{"compound": "CsVTe3", "space_group": "C2221, No. 20", "method": "PBEsol+DMFT", "Sommerfeld parameter γ [mJ/(mol K²)]": 4.235}
{"compound": "RuRh2Ag", "space_group": "P4/mmm, No. 123", "method": "PBEsol+DMFT", "Sommerfeld parameter γ [mJ/(mol K²)]": 9.888}
{"compound": "KAu(IO3)4", "space_group": "C2, No. 5", "method": "r2SCAN meta-GGA", "S_vib at 50 K [J/(mol K)]": 65, "S_vib at 100 K [J/(mol K)]": 166, "S_vib at 200 K [J/(mol K)]": 333, "S_vib at 298 K [J/(mol K)]": 463, "S_vib at 600 K [J/(mol K)]": 733, "S_vib at 1000 K [J/(mol K)]": 950}
{"compound": "W3Sn2", "space_group": "P-3m1, No. 164", "method": "PET-MAD, harmonic, on a structure that the potential relaxed and DFT didn't", "ω_upper/ω_lower of the lowest phonon gap (MLIP, 1 if none)": 1, "zero-point energy from a machine-learned potential [meV per atom]": 25.5, "S_vib (298 K, MLIP) [J/(mol K)]": 192.0}